First-principles data

With r²SCAN+rVV10, we obtain for the 119Sn Mössbauer spectrum of orthorhombic SnInNa2Cl5 (space group Cmc21) an isomer shift at Sn nuclei (CaSnO3 or SnO2 standard) of 4.08 mm/s, a QS(Sn) of 0.63 mm/s, an electric field gradient (EFG) V_zz at tin nuclei of -7.54 ×10²¹ V/m² and a quadrupole asymmetry parameter for tin of 0.21.

With r²SCAN+rVV10, we obtain for the 119Sn Mössbauer spectrum of monoclinic SnTe2 (space group P21/m) an isomer shift at Sn nuclei (CaSnO3 or SnO2 standard) of 2.57 mm/s, a QS(Sn) of -0.65 mm/s, an electric field gradient (EFG) V_zz at tin nuclei of 7.48 ×10²¹ V/m² and a quadrupole asymmetry parameter for tin of 0.53.

With DFT (r2SCAN), we obtain for the 119Sn Mössbauer spectrum of rhombohedral Ga3SnB4O12 (space group R32) an isomer shift at Sn nuclei (CaSnO3 or SnO2 standard) of 2.72 mm/s, a QS(Sn) of 0.35 mm/s, an electric field gradient (EFG) V_zz at tin nuclei of -4.20 ×10²¹ V/m² and a quadrupole asymmetry parameter for tin of 0.00.

Calculations on the 119Sn Mössbauer spectrum of hexagonal Sn3PtPd2La3 (space group P-62m) with DFT (r2SCAN) yield an isomer shift at Sn nuclei (CaSnO3 or SnO2 standard) of 1.82 mm/s, a QS(Sn) of -0.76 mm/s, an electric field gradient (EFG) V_zz at tin nuclei of 8.58 ×10²¹ V/m² and a quadrupole asymmetry parameter for tin of 0.66.

With DFT (r2SCAN), we obtain for the 119Sn Mössbauer spectrum of orthorhombic SnIn5Ca6 (space group Cmmm) an isomer shift at Sn nuclei (CaSnO3 or SnO2 standard) of 2.11 mm/s, a QS(Sn) of -0.30 mm/s, an electric field gradient (EFG) V_zz at tin nuclei of 3.62 ×10²¹ V/m² and a quadrupole asymmetry parameter for tin of 0.15.

With r²SCAN+rVV10, we obtain for the 119Sn Mössbauer spectrum of trigonal Sn2SrP2 (space group P-3m1) an isomer shift at Sn nuclei (CaSnO3 or SnO2 standard) of 2.94 mm/s, a QS(Sn) of 0.83 mm/s, an electric field gradient (EFG) V_zz at tin nuclei of -10.0 ×10²¹ V/m² and a quadrupole asymmetry parameter for tin of 0.00.

With DFT (r2SCAN), we obtain for the 119Sn Mössbauer spectrum of Au9InSn2 (space group P-1) an isomer shift at Sn nuclei (CaSnO3 or SnO2 standard) of 2.32 mm/s, a QS(Sn) of 0.29 mm/s, an electric field gradient (EFG) V_zz at tin nuclei of 3.08 ×10²¹ V/m² and a quadrupole asymmetry parameter for tin of 0.98.

With r²SCAN+rVV10, we obtain for the 119Sn Mössbauer spectrum of triclinic Sn2FeF6 (space group P-1) an isomer shift at Sn nuclei (CaSnO3 or SnO2 standard) of 4.12 mm/s, a QS(Sn) of 1.10 mm/s, an electric field gradient (EFG) V_zz at tin nuclei of -13.3 ×10²¹ V/m² and a quadrupole asymmetry parameter for tin of 0.07.